First-principles data

Formula, Symmetry, Case, Method, Result, observed
orthorhombic Ca2CuO3, "Immm, No. 71", -, DFT (r2SCAN), ρ(300 K) 4.21 g/cm^3; static bulk modulus 120 GPa; bulk modulus B at 0 K 116 GPa; bulk modulus B at room temperature 114 GPa; C_p(300 K) 126.6 J/(mol K); specific heat capacity at room temperature 0.661 kJ/(kg K), "density = 4.21 g/cm³ (single crystal, X-ray density)"
RbCePdTe3, P21/m, -, r2SCAN+rVV10, ΔE_hull 125 meV atom⁻¹; crystal binding energy relative to isolated atoms 3.97 eV per atom; density of states at the Fermi energy 0.26 per eV per atom; γ_band 3.60 mJ/(mol K²); ρ_calc 5.65 g/cm^3; DFT+SOC formation energy -1.111 eV per atom, -
cubic MnCu4Sn, "F-43m, No. 216", -, DFT (r2SCAN), C_V at 50 K 51.6 J/(mol K); C_V at 100 K 103.2 J/(mol K); C_V at 200 K 134.4 J/(mol K); C_V at 298 K 142.2 J/(mol K); C_V at 600 K 147.6 J/(mol K); C_V at 1000 K 148.8 J/(mol K), -
tetragonal La7Bi3N2, "I4/mmm, No. 139", -, r2SCAN+rVV10, ΔE_hull 39 meV atom⁻¹; crystal binding energy relative to isolated atoms 5.11 eV per atom; density of states at the Fermi energy 0.82 per eV per atom; γ_band 23.3 mJ/(mol K²); ρ_calc 7.88 g/cm^3; DFT+SOC formation energy -1.191 eV per atom, -
trigonal Fe3Al2Si, "P-3m1, No. 164", "+2% biaxial strain in (0001), no Poisson relaxation", PBEsol+DMFT, Sommerfeld constant 23.358 mJ/(mol K²), -
Ta4BeSi3As4, P-42m, -, "r2SCAN, quasi-harmonic to first order, at constant pressure, with the electrons' part, if any", r2SCAN isobaric heat capacity at room temperature 271 J/(mol K), -
monoclinic FrAu3, "C2/m, No. 12", -, DFT (r2SCAN), ΔE_hull 0.0 meV atom⁻¹; density of states at the Fermi energy 0.31 per eV per atom; γ_band 2.96 mJ/(mol K²); ρ_calc 10.57 g/cm^3; DFT+SOC formation energy -0.240 eV per atom, -
HfZrNi4In2, P-6m2, -, DFT (r2SCAN), ΔE_hull 40 meV atom⁻¹; crystal binding energy relative to isolated atoms 4.85 eV per atom; density of states at the Fermi energy 0.60 per eV per atom; γ_band 11.36 mJ/(mol K²); ρ_calc 9.66 g/cm^3; DFT+SOC formation energy -0.421 eV per atom, -
rhombohedral Nb2GaC, "R3m, No. 160", -, PBEsol+DMFT, Sommerfeld constant 4.484 mJ/(mol K²), -
Mg3AlB8, P6/mmm, -, DFT (r2SCAN), ΔE_hull 0.0 meV atom⁻¹; crystal binding energy relative to isolated atoms 5.04 eV per atom; density of states at the Fermi energy 0.16 per eV per atom; γ_band 4.7 mJ/(mol K²); ρ_calc 2.80 g/cm^3, -
Si2Se3, C2/m, -, "PET-MAD, harmonic, at constant volume, on a structure that the potential relaxed and DFT didn't", harmonic heat capacity at 298 K by a learned potential 109.5 J/(mol K), -
monoclinic ZnSeO3, "P21/c, No. 14", -, DFT (r2SCAN), C_V at 50 K 22.0 J/(mol K); C_V at 100 K 48.0 J/(mol K); C_V at 200 K 79.0 J/(mol K); C_V at 298 K 96.0 J/(mol K); C_V at 600 K 115.0 J/(mol K); C_V at 1000 K 121.0 J/(mol K), -
rhombohedral Bi2ScAlO6, "R3, No. 146", -, PET-OMAD-S (machine-learned potential), average linear thermal expansion coefficient at room temperature 7.795 ×10⁻⁶ K⁻¹; Grüneisen parameter at room temperature 0.977; molar heat capacity at constant pressure and 300 K 201.7 J/(mol K); entropy S at T = 298.15 K 223.9 J/(mol K), -
monoclinic Pu2HBr3, "C2/m, No. 12", -, r2SCAN+rVV10, ΔE_hull 34 meV atom⁻¹; crystal binding energy relative to isolated atoms 3.85 eV per atom; density of states at the Fermi energy 0.63 per eV per atom; γ_band 8.88 mJ/(mol K²); ρ_calc 7.67 g/cm^3; DFT+SOC formation energy -1.421 eV per atom, -
monoclinic LaCe5N6, "C2/m, No. 12", -, DFT (r2SCAN), ΔE_hull 4 meV atom⁻¹; crystal binding energy relative to isolated atoms 6.05 eV per atom; density of states at the Fermi energy 0.88 per eV per atom; γ_band 24.8 mJ/(mol K²); ρ_calc 7.65 g/cm^3, -
chalcopyrite MgGeP2, -, -, DFT (r2SCAN), C_V at 50 K 17.2 J/(mol K); C_V at 100 K 42.0 J/(mol K); C_V at 200 K 74.4 J/(mol K); C_V at 298 K 86.4 J/(mol K); C_V at 600 K 96.0 J/(mol K); C_V at 1000 K 98.4 J/(mol K), -
orthorhombic MgNiGe, "Pnma, No. 62", -, DFT (r2SCAN), ΔE_hull 0.0 meV atom⁻¹; crystal binding energy relative to isolated atoms 3.78 eV per atom; density of states at the Fermi energy 0.39 per eV per atom; γ_band 2.76 mJ/(mol K²); ρ_calc 5.76 g/cm^3, -
orthorhombic CsIn7S9, "Pmmn, No. 59", -, r2SCAN+rVV10, C_V at 50 K 143 J/(mol K); C_V at 100 K 257 J/(mol K); C_V at 200 K 360 J/(mol K); C_V at 298 K 393 J/(mol K); C_V at 600 K 416 J/(mol K); C_V at 1000 K 422 J/(mol K), -
Ni5Cu2Al, Pbam, -, DFT (r2SCAN), ΔE_hull 75 meV atom⁻¹; crystal binding energy relative to isolated atoms 4.47 eV per atom; density of states at the Fermi energy 0.67 per eV per atom; γ_band 12.64 mJ/(mol K²); ρ_calc 8.50 g/cm^3, -
hexagonal Sc3NiRh2Sn3, "P-62m, No. 189", -, DFT (r2SCAN), ΔE_hull 0.0 meV atom⁻¹; crystal binding energy relative to isolated atoms 4.99 eV per atom; density of states at the Fermi energy 0.27 per eV per atom; γ_band 5.76 mJ/(mol K²); ρ_calc 7.68 g/cm^3; DFT+SOC formation energy -0.837 eV per atom, -
monoclinic PtCu2Ga2, "C2/m, No. 12", -, DFT (r2SCAN), ΔE_hull 71 meV atom⁻¹; crystal binding energy relative to isolated atoms 4.14 eV per atom; density of states at the Fermi energy 0.26 per eV per atom; γ_band 3.10 mJ/(mol K²); ρ_calc 11.34 g/cm^3; DFT+SOC formation energy -0.296 eV per atom, -
monoclinic Pd3Au2Ga2, "C2/m, No. 12", -, DFT (r2SCAN), ΔE_hull 75 meV atom⁻¹; crystal binding energy relative to isolated atoms 3.94 eV per atom; density of states at the Fermi energy 0.34 per eV per atom; γ_band 5.60 mJ/(mol K²); ρ_calc 12.56 g/cm^3; DFT+SOC formation energy -0.391 eV per atom, -
monoclinic Ir2Ni, "C2/m, No. 12", -, PBEsol+DMFT, Sommerfeld constant 15.366 mJ/(mol K²), -
cubic TiNbFeCo, "F-43m, No. 216", -, DFT (r2SCAN), ΔE_hull 63 meV atom⁻¹; crystal binding energy relative to isolated atoms 5.29 eV per atom; density of states at the Fermi energy 0.69 per eV per atom; γ_band 6.48 mJ/(mol K²); ρ_calc 7.62 g/cm^3, -
tetragonal CrRh3, "I4/mmm, No. 139", -, PBEsol+DMFT, Sommerfeld constant 29.224 mJ/(mol K²), -
orthorhombic Al2Te2Se, "Imm2, No. 44", -, "r2SCAN+rVV10, quasi-harmonic to first order, at constant pressure, with the electrons' part, if any", r2SCAN isobaric heat capacity at room temperature 115.0 J/(mol K), -
tetragonal ScRuAl5, "P4/mmm, No. 123", -, PBEsol+DMFT, Sommerfeld constant 6.118 mJ/(mol K²), -
orthorhombic VPd4Au, "Pmmm, No. 47", -, DFT (r2SCAN), ΔE_hull 15 meV atom⁻¹; crystal binding energy relative to isolated atoms 4.29 eV per atom; density of states at the Fermi energy 0.59 per eV per atom; γ_band 8.40 mJ/(mol K²); ρ_calc 12.36 g/cm^3; DFT+SOC formation energy -0.216 eV per atom, -
hexagonal CoPt3, "P-6m2, No. 187", -, DFT (r2SCAN), ΔE_hull 77 meV atom⁻¹; crystal binding energy relative to isolated atoms 5.50 eV per atom; density of states at the Fermi energy 0.99 per eV per atom; γ_band 9.32 mJ/(mol K²); ρ_calc 18.47 g/cm^3; DFT+SOC formation energy -0.045 eV per atom, -
tetragonal CuAu2AlTe4, "I-42m, No. 121", -, r2SCAN+rVV10, ΔE_hull 88 meV atom⁻¹; crystal binding energy relative to isolated atoms 3.34 eV per atom; density of states at the Fermi energy 0.54 per eV per atom; γ_band 10.24 mJ/(mol K²); ρ_calc 7.33 g/cm^3; DFT+SOC formation energy -0.147 eV per atom, -
tetragonal Pt5InTe, "P4/mmm, No. 123", -, DFT (r2SCAN), ΔE_hull 73 meV atom⁻¹; crystal binding energy relative to isolated atoms 5.01 eV per atom; density of states at the Fermi energy 0.44 per eV per atom; γ_band 7.21 mJ/(mol K²); ρ_calc 16.29 g/cm^3; DFT+SOC formation energy -0.232 eV per atom, -
orthorhombic CaIrPt, "Imma, No. 74", -, DFT (r2SCAN), ΔE_hull 10 meV atom⁻¹; crystal binding energy relative to isolated atoms 5.74 eV per atom; density of states at the Fermi energy 0.50 per eV per atom; γ_band 3.51 mJ/(mol K²); ρ_calc 13.02 g/cm^3; DFT+SOC formation energy -0.765 eV per atom, -